- Ga2HfMo [#62]: DFT (r2SCAN) states at Fermi level with spin-orbit coupling 0.39 per eV per atom